Calculated properties

r2SCAN meta-GGA predicts that EuCdSn [P6$_{3}$mc] has an E_above_hull of 0.0 meV per atom, a cohesive energy of 2.82 eV atom⁻¹, a density of states at the Fermi level of 0.14 per eV per atom, a bare electronic specific heat coefficient γ of 0.99 mJ/(mol K²), a ρ of 7.67 g/cm^3 and a formation enthalpy with spin-orbit coupling of -0.649 eV atom⁻¹.

r2SCAN meta-GGA gives Cs$_{3}$HfF$_{8}$ [I$\bar{4}$2m] an E_above_hull of 56 meV per atom, a cohesive energy of 4.53 eV atom⁻¹, a density of states at the Fermi level of 0.86 per eV per atom, a bare electronic specific heat coefficient γ of 24.4 mJ/(mol K²), a ρ of 5.03 g/cm^3 and a formation enthalpy with spin-orbit coupling of -3.244 eV atom⁻¹.

r2SCAN meta-GGA predicts that RbNpMoO$_{6}$ [C2/m] has an E_above_hull of 100 meV per atom, a cohesive energy of 5.65 eV atom⁻¹, a density of states at the Fermi level of 0.13 per eV per atom, a bare electronic specific heat coefficient γ of 2.70 mJ/(mol K²), a ρ of 5.60 g/cm^3 and a formation enthalpy with spin-orbit coupling of -2.585 eV atom⁻¹.

r2SCAN meta-GGA gives Sc$_{4}$Ni$_{2}$InGe$_{4}$ [C2/m] an E_above_hull of 0.0 meV per atom, a cohesive energy of 4.74 eV atom⁻¹, a density of states at the Fermi level of 0.28 per eV per atom, a bare electronic specific heat coefficient γ of 7.2 mJ/(mol K²) and a ρ of 6.13 g/cm^3.